{"formula": "ordered BeTe0.75Se0.25", "sg": "P-4m2, No. 115", "case": "antisite selenium on the tellurium sublattice, 2f (0.5, 0.5, 0.26), growth limit minimizing the defect's ΔH_f", "xc": "r2SCAN with HSE06 band edges", "formation energy with Fermi level in mid gap [eV]": 0.11}